DFT results

Hf$_{3}$AlC$_{2}$ MAX phase | r²SCAN | formation energy: -0.90 eV per atom
Rb4LiI5 (R-3m) | r²SCAN+SOC (remark: doubtful: it includes the strain energy of another functional's geometry) | formation energy: -1.73 eV per atom
SrSc$_{2}$O$_{4}$ (Ama2, orthorhombic) | HSE (remark: doubtful: two programs disagree under PBEsol) | formation energy: -3.32 eV per atom
SrThN$_{2}$ (R-3m, rhombohedral) | r²SCAN | formation energy: -1.54 eV per atom
Ti$_{3}$Pt$_{2}$NiSi$_{3}$ (Cc, monoclinic) | SCAN+rVV10 (remark: doubtful: it includes the strain energy of another functional's geometry) | formation energy: -1.08 eV per atom
In$_{2}$Te$_{3}$ (F-43m, cubic) | rVV10 | formation energy: -0.23 eV per atom [measured: In2Te3 (cubic, F-43m): formation enthalpy -191.6 kJ/mol (298 K)]
BaHfWO$_{6}$ (P-1, triclinic) | r²SCAN | formation energy: -3.12 eV per atom
GdCu$_{3}$Fe$_{4}$O$_{12}$ (Im-3, cubic) | r²SCAN+U | formation energy: -1.61 eV per atom
ordered ZnS$_{0.75}$Se$_{0.25}$ (I4/mmm, tetragonal) | GGA-PBEsol | formation energy: -0.51 eV per atom
FeB$_{2}$ (R-3m, rhombohedral) | r²SCAN | formation energy: 0.00 eV per atom
CsAgZnI$_{4}$ (P2$_{1}$/m, monoclinic) | r²SCAN+rVV10 | formation energy: -0.88 eV per atom
BaRuCdH$_{6}$ (Cm, monoclinic) | GGA-PBEsol | formation energy: -0.31 eV per atom